Computed values

## ZrTaSnS6 in No. 8
r²SCAN+rVV10 results
mean atomic volume: 22.1 Å³ per atom

## film of SrH2(001) [Pnma] on MoSe2(0001) [P6_3/mmc]
r²SCAN+rVV10 with HSE06 band edges results
valence band offset Ev(film) − Ev(substrate): 0.124 eV
conduction band offset Ec(film) − Ec(substrate): 2.93 eV

## Sc5Si3 in No. 193, Ge at the Sc position (8-fold site), 1 out of 20
HSE06 hybrid DFT results
DOS within ~0.4 eV of EF: 0.425 states/eV per atom

## PAt3 in No. 148, under biaxial strain of +1.5% in the (0001) plane, other dimensions fixed
HSE06+D3(BJ) results
calculated band gap: 2.19 eV

## aluminium antimonide in No. 216
HSE06+D3 results
Debye temperature: 302 K
experimental value: Debye temperature = 292 K (referred to 0 K)

## film of HfO2(100) [Pca2_1] on HfZrO4(001) [P-1] [baddeleyite (001)]
r²SCAN+rVV10 with HSE06 band edges results
valence band offset Ev(film) − Ev(substrate): -0.125 eV
conduction band offset Ec(film) − Ec(substrate): 0.548 eV

## Ba3AlO4F in No. 140
HSE06+BSE results
exciton binding energy (lowest direct state): 0.647 eV
refractive index n at 589 nm with electron-hole interaction: 1.966

## C7H6N2S2 in No. 14
r²SCAN + spin-orbit coupling results
r2SCAN+SOC band gap: 2.87 eV

## Rh4Zn3Sn in No. 166
r2SCAN meta-GGA results
K0: 192 GPa

## cubic perovskite BaNbO3 in Pm-3m, Ba 3d core level, reference: barium, in space group 229
r2SCAN meta-GGA results
BE relative to EF: 780.74 eV
binding energy shift ΔEB: 0.24 eV
core-level shift excluding final-state screening: -1.00 eV
BE shift due to core-hole screening: 1.24 eV

## CoSbAs in No. 14
r2SCAN meta-GGA results
stiffness matrix element C11: 255 GPa
stiffness matrix element C12: 52.6 GPa
stiffness matrix element C13: 64.4 GPa
stiffness matrix element C22: 289 GPa
stiffness matrix element C23: 47.5 GPa
stiffness matrix element C33: 248 GPa

## BaMnZnF6 in No. 149
DFT (PBEsol) results
remark: doubtful
hole conductivity effective mass (directional harmonic mean): 8.832 m_e

## Mg8Rh2In in C2/m
r2SCAN meta-GGA results
4d-projected electron count per Rh site in the occupied bands: 9.1
barycentre of the filled part of the Rh 4d band referenced to the Fermi energy: -2.09 eV
5s-projected electron count per In site in the occupied bands: 1.7
barycentre of the filled part of the In 5s band referenced to the Fermi energy: -5.55 eV
5p-projected electron count per In site in the occupied bands: 3.7
barycentre of the filled part of the In 5p band referenced to the Fermi energy: -2.18 eV

## FeZn in No. 123
r²SCAN with spin-orbit coupling in second variation results
orbital moment mL of the most magnetic atom calculated with r²SCAN: 0.053 μB

## Ba3Ga2Sb4 in C2/m
r²SCAN + spin-orbit coupling results
remark: The undoped crystal's own electrons and holes change the coefficient by 10 μV/K or more up to 10²⁰ per cm³ at 300 K, up to 10²¹ at 600 K and up to 10²¹ at 900 K, and the second set's often at heavier doping and lower temperature too. Those values, of which some even have their sign reversed, hang on the overlap, and on giving electrons and holes the same relaxation time. r2SCAN can close a real gap. HSE06 gives these bands no gap
σ/τ at zero doping and T = 300 K: 26 ×10¹⁸ per Ω m s
σ/τ at zero doping and T = 600 K: 29 ×10¹⁸ per Ω m s
σ/τ at zero doping and T = 900 K: 32 ×10¹⁸ per Ω m s

## Ta2Al5Ge5 in Cmcm
r2SCAN meta-GGA results
average interband contribution to Im(ε) in the 800–2500 nm range: 34

## film of Te(10-10) [P3_121] on La2Zr2O7(110) [Fd-3m]
r²SCAN+rVV10 with HSE06 band edges results
valence band offset Ev(film) − Ev(substrate): 2.04 eV
conduction band offset Ec(film) − Ec(substrate): -3.09 eV

## Na2MoO2F4 in P21/c
r2SCAN meta-GGA results
Pugh's ratio B/G: 1.94
longitudinal wave speed cL: 3.73 km s⁻¹
transverse elastic wave velocity vt: 2.06 km s⁻¹
average sound velocity: 2.29 km s⁻¹
Debye temperature: 283 K
κph,min: 0.75 W/(m K)

## HoAl3 in Pm-3m
HSE06 hybrid DFT results
σ/τ at zero doping and T = 300 K: 820 ×10¹⁸ per Ω m s
σ/τ at zero doping and T = 600 K: 820 ×10¹⁸ per Ω m s
σ/τ at zero doping and T = 900 K: 810 ×10¹⁸ per Ω m s

## In3AsSe6 in No. 2, interstitial Se, optimal growth conditions for forming the defect
r²SCAN+rVV10 with HSE06 band edges results
formation energy in the -2 charge state with the Fermi level at the valence band maximum: 4.14 eV

## M-type yttrium orthotantalate, Mo at the Y position, 1 out of 8
DFT-LDA results
total spin moment per cell: 3 μB
largest local magnetic moment (spin contribution): 2.314 μB

## Cmcm SrSn(010) on R3m InSe(0001)
r²SCAN+rVV10 results
minimum interfacial distance: 3.21 Å
interface dipole potential step ΔV: -1.85 eV

## Fm-3m NbN(100) on Fm-3m LiCl(100)
r²SCAN+rVV10 results
minimum interfacial distance: 2.03 Å
interface dipole potential step ΔV: -0.157 eV

## Ta2WSe4Te2 in No. 156, S at the Te position (site 1 of 2), 1 out of 8
HSE06 hybrid DFT results
remark: doubtful: the cells may differ in a second way, such as a distortion that only some of them made, so their differences needn't come from the stated change
DOS within ~0.4 eV of EF: 0.374 states/eV per atom